DFT results

At the r2SCAN+rVV10 level, CsSrBr3 (Cmcm) shows a crystal density of 4.02 g/cm³, an energy relative to competing phases of 14 meV per atom and an atomisation energy per atom of 3.72 eV/atom.
At the r²SCAN level, PdTiF8 (Imm2, orthorhombic) shows a crystal density of 4.05 g/cm³, an energy relative to competing phases of 11 meV per atom and an atomisation energy per atom of 4.06 eV/atom.